First-principles data

formula  space group  theory  result
Ag4 Al3 Ga1  C2/m  r²SCAN  elastic stiffness C46 -9.2 GPa
I-42m Zr3GeO8(001) on F-43m BeS(110)  -  r²SCAN+rVV10  ideal work of separation 0.96 J/m²; shortest interatomic distance across the interface 1.60 Å; interface dipole potential -1.29 eV